DFT results

[DFT-HSE06] Ta2AlScO8 (Cmmm): unit cell volume (24 atoms) = 265.2 Å³
[DFT-PBEsol] ZnMgO2 (P-4m2): unit-cell volume = 47.40 Å³, number of formula units Z = 1
[DFT-PBEsol] B2 ZnY: volume of the unit cell = 43.28 Å³, number of atoms in the cell = 2
[vdW-DF2] AlBN2 (Pmn2_1): volume of the unit cell = 68.76 Å³, number of formula units Z = 2
[DFT-r2SCAN] OsHf16Zn15O48 (R3): unit cell volume (hexagonal axes) = 2774 Å³, number of formula units Z = 3
[DFT-r2SCAN] SnAgSc (P-62m): unit cell volume (9 atoms) = 191.7 Å³
[HSE06+D3] strontium copper oxychloride (Sr2CuO2Cl2) (I4/mmm): unit cell volume = 236.5 Å³, number of formula units Z = 2
[DFT-r2SCAN] Mo9Ge (P-1): conventional cell volume (Z = 2) = 309.4 Å³
[DFT-r2SCAN] Al9Ni5Co (R3): unit cell volume (hexagonal axes) = 605.7 Å³, number of formula units Z = 3
[MACE-MPA-0 (machine-learned potential)] Ti4CrWGa4 (P4/m): conventional cell volume = 158.6 Å³, number of formula units Z = 1
[DFT-PBEsol] Al4B2N2As3P (P1): unit cell volume = 178.0 Å³, number of atoms in the cell = 12
[WC] Zn2HgMgSe4 (P-4m2): conventional cell volume = 198.7 Å³, number of formula units Z = 1
[r2SCAN+rVV10] HfMg2S4 (Cmmm): cell volume V (Z = 2) = 279.3 Å³, volume per atom = 19.95 Å³
[DFT-r2SCAN] MoTi5 (Cmmm): unit-cell volume = 202.9 Å³, number of atoms in the cell = 12, volume per atom = 16.91 Å³
[rVV10] HgTi2 (I4/mmm): cell volume = 112.3 Å³, number of atoms in the cell = 6, volume per atom = 18.72 Å³
[DFT-r2SCAN] ordered Rb2Ge0.5Si0.5O3 (Cm): unit cell volume = 451.9 Å³, number of atoms in the cell = 24
[rSCAN] PbPdHf (F-43m): unit cell volume = 262.8 Å³, number of atoms in the cell = 12
[PET-MAD-S 1.6 (machine-learned potential)] Mg2MoP2F (P-6m2): cell volume = 102.8 Å³, number of atoms in the cell = 6, volume per atom = 17.14 Å³
[r2SCAN+rVV10] ordered Nb0.5Ta0.5Si (P4/mmm): volume of the conventional unit cell (4 atoms) = 67.28 Å³, volume per atom = 16.82 Å³
[DFT-r2SCAN] Ga5ZnAg2 (C2/m): unit cell volume (Z = 2) = 274.7 Å³
[DFT-PBE] TaAg2AsO6 (R-3): volume of the conventional unit cell (hexagonal axes) = 339.5 Å³, number of atoms in the cell = 30
[DFT-PBE] TiBiAlRuO6 (R3): cell volume V (hexagonal axes) = 343.0 Å³, number of formula units Z = 3
[DFT-r2SCAN] Zn2Pt8Cr (C2/m): volume of the unit cell (22 atoms) = 326.3 Å³
[r2SCAN+rVV10] AuCd3CsTe4 (C222): unit cell volume = 1270 Å³, number of formula units Z = 4
[r2SCAN+rVV10] Ag2VO6As (P-1): cell volume (Z = 2) = 254.0 Å³, volume per atom = 12.70 Å³
[DFT-PBEsol] ordered Cd0.125Mg0.875S0.75Te0.25 (P3m1): unit cell volume = 402.9 Å³, number of atoms in the cell = 16
[DFT-r2SCAN] RuLa2Sr (R3m): conventional cell volume (hexagonal axes, Z = 3) = 457.7 Å³
[DFT-PBEsol] SrB2PtO6 (R-3): unit cell volume (hexagonal axes) = 343.9 Å³, number of atoms in the cell = 30
[r2SCAN+rVV10] Sc3O2S2 (R-3m): conventional cell volume (hexagonal axes, 21 atoms) = 308.9 Å³, volume per atom = 14.71 Å³
[DFT-PBEsol] Th4As3PTe4 (I-42m): unit cell volume = 627.8 Å³, number of formula units Z = 2, volume per atom = 26.16 Å³
[RPBE] ordered Sn0.375Ge0.625 (Pm): unit-cell volume = 237.9 Å³, number of atoms in the cell = 8
[r2SCAN+D4] scandium oxyfluoride (ScOF) (Cmcm): cell volume V = 170.4 Å³, number of atoms in the cell = 12